First-principles data

Within r2SCAN+rVV10, the (11-20) surface of PbGeSe2 (R3m) is found to have a surface energy γ of 0.4 J/m².
The (110) facet of cubic In7Te (Fm-3m) was studied in r2SCAN+rVV10, where its surface energy γ equals 0.3 J/m².
Within DFT-r2SCAN, the (112) facet of tetragonal Cu2InBS4 (I-4) (remark: may be polar) is found to have a surface energy γ of 0.6 J/m².
Within DFT-r2SCAN, the (010) facet of monoclinic Hf5ZrN5 (C2/m) is found to have a surface energy γ of 1.7 J/m².
The (110) facet of melilite-type Sr2MnGe2O7 (top layer a half layer of Mn, then 2 O) was studied in r2SCAN+U, where its surface energy γ equals 1.1 J/m².
Within r2SCAN+rVV10, the (100) facet of monoclinic PbLa2Te4 (C2/m) is found to have a surface energy γ of 0.3 J/m².
Within r2SCAN+rVV10, the (103) facet of orthorhombic ThNbGe2 (Pnma) is found to have a surface energy γ of 1.6 J/m².
Within r2SCAN+rVV10, the (021) facet of orthorhombic CSe2 (carbon diselenide) (Cmce) is found to have a surface energy γ of 0.1 J/m².
Within DFT-r2SCAN, the (102) facet of tetragonal TeO2 (tellurium dioxide) (I4_1/amd) (remark: perhaps lowered by a distortion) is found to have a surface energy γ of 0.1 J/m².
The (510) surface of Ag3Pb2Cl7 (Cmc21) was studied in r2SCAN+rVV10, where its surface energy γ equals 0.3 J/m².
Within DFT-r2SCAN, the (10-10) facet of hexagonal Ti6Si2B (P-62m) (top layer Ti, then Si) is found to have a surface energy γ of 2.6 J/m².
The (001) surface of La3Ag (P4/mmm) was studied in DFT-r2SCAN, where its surface energy γ equals 0.7 J/m².
Within DFT-PBEsol, the (023) surface of Hf4AlC2 (Cmcm) is found to have a surface energy γ of 2.2 J/m².
The (110) facet of tetragonal Rb2SnTe5 (I4/mcm) (top layer a half layer of Rb, then Te) was studied in r2SCAN+rVV10, where its surface energy γ equals 0.3 J/m².
The (110) facet of monoclinic LaB3O6 (lanthanum metaborate) (C2) was studied in DFT-r2SCAN (remark: may be polar), where its surface energy γ equals 1.1 J/m².
Within DFT-r2SCAN, the (10-11) facet of rhombohedral HfZr3N4 (R-3m) (top layer a half layer of Zr, then N, Zr, N and Hf) is found to have a surface energy γ of 2.6 J/m².
Within r2SCAN+rVV10, the (10-17) surface of LaAgTeS (R-3m) (ending in S over Te) is found to have a surface energy γ of 0.5 J/m².
Within DFT-r2SCAN, the (010) facet of orthorhombic PtSn4 (Ccce) (top layer 2 Sn, then Pt) is found to have a surface energy γ of 0.4 J/m².
The (001) facet of monoclinic Ba8AgN2 (C2/m) (top layer a half layer of Ag, then 3 Ba) was studied in r2SCAN+rVV10, where its surface energy γ equals 0.3 J/m².
Within DFT-r2SCAN, the (0001) facet of rhombohedral V2CH (R-3m) is found to have a surface energy γ of 2.0 J/m².
Within r2SCAN+rVV10, the (010) facet of monoclinic BeF2 (beryllium fluoride) (C2/m) is found to have a surface energy γ of 0.3 J/m².
The (101) facet of tetragonal Rh2AgZn3 (P4/mmm) (film thickness 11.5 Å) was studied in HISS (remark: doubtful: it includes the strain energy of another functional's geometry), where its surface energy γ equals 1.8 J/m².
Within r2SCAN+U+rVV10, the (110) facet of orthorhombic (NH4)2VOF4 (Pna2_1) (top layer H (out of NH2O), then NHO (out of NH2O) and HF) is found to have a surface energy γ of 0.3 J/m².
Within r2SCAN+rVV10, the (20-1) facet of monoclinic TaSe3 (tantalum triselenide) (P2_1/m) is found to have a surface energy γ of 0.3 J/m².